Ir2SrAs2 in #139 by r2SCAN → unit cell volume (Z = 2) 202.1 Å³
NaYSTe in #65 by PBEsol → cell volume V 410.8 Å³, number of formula units Z 4
MoWO6 in #26 by rev-vdW-DF2 → volume of the unit cell 203.7 Å³, number of atoms in the cell 16
Cu3PSe4 in #121 by r2SCAN → unit cell volume (16 atoms) 327.1 Å³, volume per atom 20.45 Å³
Ir by PBE → unit cell volume 58.05 Å³, number of atoms in the cell 4
Mn2CoO6 in #12 by r²SCAN+U+rVV10 → volume of the unit cell (Z = 2) 185.2 Å³, volume per atom 10.29 Å³
Ra2PoO4 in #139 by r2SCAN → cell volume 275.2 Å³, number of atoms in the cell 14
Sn2AlBa8 in #12 by r2SCAN → volume of the unit cell 1023 Å³, number of formula units Z 2, volume per atom 46.48 Å³
GaInAl2N4 in #38 by r2SCAN → cell volume V 189.8 Å³, number of atoms in the cell 16
MnLiTlRbH6 in #156 by HSE06 → volume of the unit cell (10 atoms) 140.8 Å³, volume per atom 14.08 Å³
ZrTiSe4 in #74 by PET-MAD-S 1.6 (machine-learned potential) → conventional cell volume 586.4 Å³, number of formula units Z 4
K2NaRhBr6 in P21/c by r²SCAN+rVV10 → unit cell volume (Z = 2) 570.8 Å³
Al3CoNb3Si2 in #189 by SG4 → volume of the conventional unit cell (Z = 1) 130.0 Å³
HfTaTiVSi8 in Cm by PET-MAD-S 1.6 (machine-learned potential) → volume of the unit cell (24 atoms) 346.0 Å³
PbHF13As2 in #14 by r2SCAN → cell volume 1042 Å³, number of formula units Z 4
Zn3Cd2S2Se3 in #44 by PBEsol → cell volume V 463.2 Å³, number of formula units Z 2